Calculated properties

crystal  symmetry  method  remark  magnetic moment [μB per formula unit]
orthorhombic yttrium indium ruthenium oxide YInRu₂O₇  Imma, #74  r²SCAN-L  not the ground state  1.70